Calculated properties

Mo2Se3S (P3m1) / r2SCAN + SOC (remark: The undoped crystal's own electrons and holes change the coefficient by 10 μV/K or more up to 10¹⁹ per cm³ at 900 K, and the second set's often at heavier doping and lower temperature too. Those values hang on the gap, and on giving electrons and holes the same relaxation time. r2SCAN usually makes a gap too narrow. HSE06 gives these bands a gap of 1.19 eV) / intrinsic carrier concentration at 600 K: 3.4e+16 per cm³ / intrinsic carrier concentration at 900 K: 1e+18 per cm³
Ba5 O2 Sb2 (P4/mmm, no. 123) / HSE06 + SOC / intrinsic carrier concentration at 600 K: 1.8e+16 per cm³ / intrinsic carrier concentration at 900 K: 3.7e+17 per cm³
beta-AgBiSe<sub>2</sub> / r2SCAN + SOC (remark: The undoped crystal's own electrons and holes change the coefficient by 10 μV/K or more up to 10¹⁸ per cm³ at 300 K, up to 10¹⁹ at 600 K and up to 10²⁰ at 900 K, and the second set's often at heavier doping and lower temperature too. Those values hang on the gap, and on giving electrons and holes the same relaxation time. r2SCAN usually makes a gap too narrow. HSE06 gives these bands a gap of 0.38 eV) / intrinsic carrier concentration at 300 K: 2e+17 per cm³ / intrinsic carrier concentration at 600 K: 6.7e+18 per cm³ / intrinsic carrier concentration at 900 K: 3.1e+19 per cm³
K2Pb2O3 (I213) / HSE06 + SOC / intrinsic carrier concentration at 900 K: 5e+14 per cm³
Ge2 Sb2 Se5 (P-3m1, no. 164) / HSE06 + SOC / intrinsic carrier concentration at 300 K: 1.3e+15 per cm³ / intrinsic carrier concentration at 600 K: 2.2e+17 per cm³ / intrinsic carrier concentration at 900 K: 2.3e+18 per cm³
ordered ZnGeAs<sub>1.5</sub>P<sub>0.5</sub> (C2, no. 5) / HSE06 + SOC / intrinsic carrier concentration at 900 K: 1e+16 per cm³
Ca1 Ge2 Ir2 (I4/mmm, no. 139) / r2SCAN + SOC (remark: The undoped crystal's own electrons and holes change the coefficient by 10 μV/K or more up to 10²¹ per cm³ at 300 K, up to 10²¹ at 600 K and up to 10²¹ at 900 K, and the second set's often at heavier doping and lower temperature too. Those values, of which some even have their sign reversed, hang on the overlap, and on giving electrons and holes the same relaxation time) / intrinsic carrier concentration at 300 K: 4.5e+21 per cm³ / intrinsic carrier concentration at 600 K: 4.5e+21 per cm³ / intrinsic carrier concentration at 900 K: 4.6e+21 per cm³
ordered Ca<sub>2</sub>Ge<sub>0.5</sub>Si<sub>0.5</sub> (R-3m, no. 166) / r2SCAN + SOC (remark: The undoped crystal's own electrons and holes change the coefficient by 10 μV/K or more up to 10¹⁹ per cm³ at 600 K and up to 10²⁰ at 900 K, and the second set's often at heavier doping and lower temperature too. Those values, of which some even have their sign reversed, hang on the gap, and on giving electrons and holes the same relaxation time. r2SCAN usually makes a gap too narrow) / intrinsic carrier concentration at 600 K: 2.9e+17 per cm³ / intrinsic carrier concentration at 900 K: 6.4e+18 per cm³
Ca1 S4 Sc2 (Pnma, no. 62) / r2SCAN + SOC / intrinsic carrier concentration at 900 K: 3.9e+15 per cm³